First-principles data

When AgPuRuO6 (space group C2/c) is calculated with r2SCAN, the net moment is 0.00 μB/formula unit. When WFe2B4 (tungsten iron boride) (space group No. 71) is calculated with r2SCAN, the net moment is 0.00 μB/formula unit. We ran r2SCAN on the Li-Zr-Zn compound LiZr2Zn3 (space group No. 166) and found that its net moment is 2.32 μB/formula unit. We ran HSE06 on the Mn-Ir compound Mn3Ir (space group No. 221) (remark: doubtful) and found that its net moment is 11.09 μB/formula unit.